First-principles data

[r2SCAN] Sc6BeP (P21/m, No. 11): net magnetic moment μ = 0.39 μB per atom
[r2SCAN] Pd3CdH (Pm-3m, No. 221): net magnetic moment μ = 0.00 μB per atom
[r2SCAN] Na3(HSO4)(SO4)·2H2O (P1, No. 1): net magnetic moment μ = 0.00 μB per atom
[r2SCAN+rVV10] CsAuS (Cmcm): net magnetic moment μ = 0.00 μB per atom
[r2SCAN] Hf4Os3Ir (I4/mmm, No. 139): net magnetic moment μ = 0.00 μB per atom
[PBEsol] HfZrV4 (F-43m, No. 216): net magnetic moment μ = 0.00 μB per atom
[r2SCAN] Np2SnGe2 (P4/mbm): net magnetic moment μ = 0.00 μB per atom
[HSE06] Cs2Al2O(AsO4)2 (P-1, No. 2): net magnetic moment μ = 0.00 μB per atom
[HSE06] Sr3Tm2O6 (R-3c) (remark: 4f moments left out): net magnetic moment μ = 0.00 μB per atom
[r2SCAN+rVV10] Ba3N2H4 (R-3m, No. 166): net magnetic moment μ = 0.00 μB per atom
[r2SCAN+rVV10] YH (yttrium monohydride) (P42/mmc, No. 131): net magnetic moment μ = 0.00 μB per atom
[r2SCAN+rVV10] CsCrSnS4 (Pm, No. 6): net magnetic moment μ = 0.00 μB per atom
[PBE] BaAl2Se4 (P4/nbm, No. 125): net magnetic moment μ = 0.00 μB per atom
[r2SCAN] LuPdCd (P-62m, No. 189): net magnetic moment μ = 0.00 μB per atom
[r2SCAN] CsNaCo4As4 (P4/mmm, No. 123): net magnetic moment μ = 0.00 μB per atom
[r2SCAN] TiNiSi-type LaPtSn (Pnma, No. 62): net magnetic moment μ = 0.00 μB per atom
[r2SCAN+rVV10] CsGaI3 (P-3m1, No. 164): net magnetic moment μ = 0.00 μB per atom
[r2SCAN+rVV10] Cs2WS4 (cesium tetrathiotungstate) (P3m1, No. 156): net magnetic moment μ = 0.00 μB per atom
[r2SCAN+rVV10] K2Fe4O7 (P-31m): net magnetic moment μ = 0.00 μB per atom
[r2SCAN+U] Li4Co3Ti2O9 (C2/m, No. 12) (remark: the magnetic order is undecided): net magnetic moment μ = 0.50 μB per atom
[r2SCAN] CaMn2SbN (Cmcm, No. 63): net magnetic moment μ = 0.00 μB per atom
[r2SCAN] Ba2Mn3FeAs4 (Pmma, No. 51): net magnetic moment μ = 0.00 μB per atom
[PBE] ScCoGa (Pnma, No. 62): net magnetic moment μ = 0.00 μB per atom
[r2SCAN] GdPtSn (P-62m, No. 189): net magnetic moment μ = 2.40 μB per atom
[r2SCAN] LiYF4 (YLF) (P4/nbm, No. 125): net magnetic moment μ = 0.00 μB per atom
[r2SCAN] EuIr2As2 (P4/nmm, No. 129): net magnetic moment μ = 0.00 μB per atom
[r2SCAN] Cs2ZnSiO4 (Cmc21, No. 36): net magnetic moment μ = 0.00 μB per atom
[r2SCAN] Zr2SeS2 (Cc, No. 9): net magnetic moment μ = 0.00 μB per atom
[r2SCAN+rVV10] Lu4TcTe2 (I4/mcm): net magnetic moment μ = 0.00 μB per atom
[r2SCAN] CsNa4Au (I4/mcm, No. 140): net magnetic moment μ = 0.00 μB per atom
[r2SCAN+rVV10] SeS2 (selenium disulfide) (C2, No. 5): net magnetic moment μ = 0.00 μB per atom
[LDA] KAlF4 (potassium tetrafluoroaluminate) (P-62m, No. 189): net magnetic moment μ = 0.00 μB per atom